| compound | symmetry | system | theory | result |
|---|---|---|---|---|
| Sn₄Pd₂Ca₃ | C2/m | - | r²SCAN | DOS at EF 0.45 per eV per atom |
| RbVO3 | Pbcm | at 300 K | r²SCAN | median velocity of phonons carrying heat along the worst-conducting direction 1.4 km s⁻¹ |
| HfCaSb | P4/nmm | - | r2SCAN+rVV10 | CIE 1976 lightness 65; a* 10; CIELAB yellow-blue coordinate b* -5; CIELAB chroma 11 |
| NaLiAgP | F-43m | - | PBEsol | lowest zone-center optical phonon frequency (negative if imaginary) 116.2 cm-1 |